Calculations on melt-quenched amorphous Ge6Te60Se34 (at.%) with r2SCAN+rVV10 (remark: a learned potential made the glass; its conductivities tend to be high) yield a Cahill-Pohl minimum thermal conductivity at 300 K of 0.22 W/(m K), a Cahill-Pohl minimum thermal conductivity at high temperature of 0.22 W/(m K), a longitudinal speed of sound of 2.04 km/s and a transverse speed of sound of 1.07 km/s. Calculations on the AgInS2(110)/CuInSe2(110) interface, lattice match 2 with HSE06 (remark: not checked against measurements) yield a valence offset (film less substrate) of -0.72 eV and a conduction offset (film less substrate) of 0.00 eV. Calculations on Bi2Ag2Sr2Se3S3 (space group P-1, No. 2) (m/n superlattice, m = 2, n = 2) with LDA yield a computed band gap of 0.80 eV. With HSE06 + spin-orbit coupling, we obtain for In0.4375Al0.5625P/Al0.125Ga0.875As on GaAs(001) an electron barrier from the first layer into the second of 0.003 eV, a hole barrier from the first layer into the second of -0.740 eV, a computed first layer's gap of 2.177 eV and a computed second layer's gap of 1.439 eV.